First-principles data

Crystal  Space group  Method  Result
Co3NiIn12  Amm2  DFT (PBEsol)  unit cell volume (32 atoms) 645.4 Å³
CsRb2BiO4  I-42m  DFT (r2SCAN)  cell volume V (16 atoms) 397.7 Å³; volume per atom 24.86 Å³
HfTaNbSi6  P2  DFT (PBEsol)  volume of the unit cell (9 atoms) 133.5 Å³
Mn2N  Pnnm  DFT (PBEsol)  unit-cell volume 55.63 Å³; number of atoms in the cell 6; volume per atom 9.271 Å³
PbTiO4  I41md  hybrid DFT (HSE06)  conventional cell volume 287.5 Å³; number of formula units Z 4
LaYO3  P3m1  DFT (PBE)  volume of the unit cell 76.31 Å³; number of atoms in the cell 5
WSe2  R-3m  GFN1-xTB (tight binding)  unit cell volume (hexagonal axes) 323.6 Å³; number of formula units Z 6
CsBI4  F-43m  r²SCAN+rVV10  volume of the unit cell (24 atoms) 1245 Å³
BaSr2TiSn2O9  P3m1  hybrid DFT (HSE06)  unit-cell volume (15 atoms) 195.7 Å³; volume per atom 13.05 Å³
Tl2Ga2SSe3  P3m1  PET-OMat-S+D3(BJ) (machine-learned potential)  volume of the conventional unit cell 213.7 Å³; number of formula units Z 1
TlSnCl3  Pnma  r²SCAN+rVV10  unit cell volume 595.8 Å³; number of atoms in the cell 20
Sc5CoAl4  P4/mmm  DFT (r2SCAN)  unit cell volume (Z = 1) 185.4 Å³